Computed values

Q: What does DFT-r2SCAN give for V₉O₂₁(PO₄) (space group No. 82)?
A: The average Bader volume of V is 6.5 Å^3, the average Bader volume of P is 2.7 Å^3 and the average Bader volume of O is 13.2 Å^3.

Q: What does r²SCAN+rVV10 give for SbSe₂ (space group No. 8)?
A: The electron effective mass m* is 0.21 mₑ.

Task: estimate the DFT-HSE06 result for Rh at the Zr position in t-zirconia (remark: further charges may be stable).
Answer: 300 K emission peak width (FWHM) for capture of a CBM electron by the 0 charge state 0.66 eV

Q: What does r²SCAN+U shifted to the HSE06 gap give for VP2O6 (space group C2/c)?
A: The n(589 nm) at 12° from c is 1.67, the index of refraction at 29° to the a-axis for a wavelength of 589 nm is 1.70 and the refractive index for 589 nm light polarised parallel to the b-axis is 1.71.